Calculated properties

r2SCAN predicts that Mg3Pd4Sn2 (space group P-3m1) has an ωp of 5.95 eV, an RMS Fermi velocity of 8.92 ×10⁵ m/s, an electrical resistivity times electron MFP of 13.0 ×10⁻¹⁶ Ω m², a plasma frequency along the direction where it is lowest of 4.58 eV, a largest principal plasma frequency of 6.53 eV and a product of resistivity and electron mean free path along the most favourable axis of 11.2 ×10⁻¹⁶ Ω m².

r2SCAN gives MgPd4Ga3 (space group R-3m, No. 166) a real permittivity ε′ at 633 nm of -6.5 and an absorptive part ε2 of the complex permittivity for 633 nm light of 3.5.

MACE-MPA-0 (machine-learned potential) predicts that a neutral H interstitial in Rb2CdZn2O4 (space group C2/m, No. 12) (36-atom cell, from the pure elements) has a defect formation enthalpy ΔHf of -0.36 eV.

r2SCAN+rVV10 predicts that YFe3 (space group R-3m) has a lattice parameter a of 5.164 Å and a lattice parameter c of 24.281 Å. Experiment gives it a = 5.133, c = 24.6 Å (PuNi3 type).

r2SCAN gives AgCu2GeS4 (space group I-42m) an Ag-site Vzz of 4.15 ×10²¹ V/m², a (Vxx − Vyy)/Vzz at the Ag site of 0.00, a Cu-site Vzz of -0.31 ×10²¹ V/m², a (Vxx − Vyy)/Vzz at the Cu site of 0.00, a Cu quadrupolar coupling constant CQ (absolute value) of 1.64 MHz and a max. NQR freq. (Cu) of 0.819 MHz.

HSE06+BSE predicts that CaAgRhH6 (space group F-43m, No. 216) has a refractive index at 589 nm including excitonic effects of 2.476.

r2SCAN predicts that K2CdCr2O8·2H2O (space group P-1, No. 2) has a 2p orbital population per O atom (occupied states) of 4.8, a centroid of the occupied O 2p PDOS (E_VBM = 0) of -2.18 eV, a 1s orbital population per H atom (occupied states) of 0.3 and a centroid of the occupied H 1s PDOS (E_VBM = 0) of -7.01 eV.

r2SCAN+rVV10 gives Tc2O7 (space group Pbca, No. 61) a mean Bader basin volume V_Bader of Tc of 10.2 Å3 and a mean Bader basin volume V_Bader of O of 15.8 Å3.

HSEsol gives TiNiAl6 (space group C2, No. 5) (-1.6% uniaxial strain along [100]) a density of states N(E) averaged over approximately EF ± 0.4 eV of 0.283 states/eV per atom, an E(ε) − E(0) of 1.930 meV atom⁻¹ and a stress along the uniaxial loading direction (positive for tension) of -2.770 GPa.

DD-r2SCANH gives Sn3S4Se2 (space group Cm) a calculated Eg of 1.99 eV.

r2SCAN gives CuUO4 (space group P21/c, No. 14) an upper limit of the phonon spectrum of 818 cm^-1, a maximum longitudinal phonon frequency at the Gamma point of 818 cm^-1, a centroid of the phonon DOS of 317 cm^-1, an equivalent Debye temperature for the first phonon frequency moment of 607 K, a maximum phonon gap of 116 cm^-1 and a zero-point vibrational energy (ZPVE) of 58.9 meV atom⁻¹.

AM05 predicts that Cs2KMoCl6 (space group Fm-3m, No. 225) has a V/N of 32.2 Å3/atom.

r2SCAN gives a LaInF6(100) slab (space group Fm-3m, No. 225) (terminated by F over LaInF4) an E_surf of 0.60 J/m2.

r2SCAN predicts that HfZr3C2 (space group P-3m1) has a resistivity × MFP, worst axis of 30.0 ×10⁻¹⁶ Ω m².

r2SCAN predicts that FeBON (space group Pmc21, No. 26) has a stiffness matrix element C11 of 529 GPa, a stiffness matrix element C12 of 82.1 GPa, a stiffness matrix element C13 of 75.2 GPa, a stiffness matrix element C22 of 535 GPa, a stiffness matrix element C23 of 212 GPa and a stiffness matrix element C33 of 373 GPa.

r2SCAN+U predicts that YMnGeO5 (space group P-1) has a largest sphere-integrated spin magnetic moment of 3.31 μB.

r2SCAN gives SrNi4P2 (space group Cmmm, No. 65) a reflectivity for light of wavelength 450 nm of 48 %, a reflectivity for light of wavelength 550 nm of 52 %, a reflectivity for light of wavelength 633 nm of 53 % and a reflectivity for light of wavelength 650 nm of 54 %.

HSE06 with spin–orbit coupling predicts that holes in Ga2Te3 (space group Cc) has a Seebeck coefficient α for a doping density of 1e+18/cm³ at room temperature of 375 μV/K, a Seebeck coefficient α for a doping density of 1e+19/cm³ at room temperature of 194 μV/K, a Seebeck coefficient α for a doping density of 1e+20/cm³ at room temperature of 75 μV/K and a Seebeck coefficient α for a doping density of 1e+21/cm³ at room temperature of 32 μV/K.

r2SCAN predicts that B5Bi2As2Sb (space group R3m, No. 160) (+1% biaxial strain in the (0001) plane) has an E(ε) − E(0) of 2.748 meV atom⁻¹ and a mean in-plane stress σ∥ (positive = tensile) of 2.496 GPa.

RPBE gives baryte (BaSO4) (remark: from a calculation that gave no moduli) an elastic constant C11 of 65.0 GPa, an elastic constant C12 of 30.2 GPa, an elastic constant C13 of 29.9 GPa, an elastic constant C33 of 70.5 GPa, an elastic constant C44 of -1.3 GPa and an elastic constant C66 of 11.6 GPa.

LDA gives hexagonal BN (+1.2% shear strain between [11-20] and [0001]) an E(ε) − E(0) of 0.023 meV atom⁻¹ and a shear stress component of 0.073 GPa.

r2SCAN+rVV10 predicts that non-crystalline GeAsSbTe (atomic ratio Ge:As:Sb:Te = 15:30:13:42) (remark: a learned potential made the glass) has a mass density ρm of 5.397 g/cm³, a Young's modulus (Y) of 22.624 GPa, an average CN of 2.787, an average bond length of 2.659 Å and a formation energy per atom of 0.068 eV/atom.

PBEsol+DMFT at 600 K with a fixed double counting predicts that PdTe5 (space group P2/m, No. 10) has a magnetic-ion PDOS normalized to the total DOS at the poorer DMFT gap edge (0 when the gap is absent or determined by a wide band) of 0.00 %.

r2SCAN predicts that Y3Ge2Se (space group Immm, No. 71) has an ωp of 3.36 eV, an RMS Fermi velocity of 5.04 ×10⁵ m/s, an electrical resistivity times electron MFP of 23.4 ×10⁻¹⁶ Ω m², a plasma frequency along the direction where it is lowest of 2.73 eV, a largest principal plasma frequency of 3.77 eV and a product of resistivity and electron mean free path along the most favourable axis of 19.5 ×10⁻¹⁶ Ω m².